DFT results

CaSO4 (space group Pnma, orthorhombic) / r2SCAN+rVV10 / unit cell volume: 308.2 Å³ / number of formula units Z: 4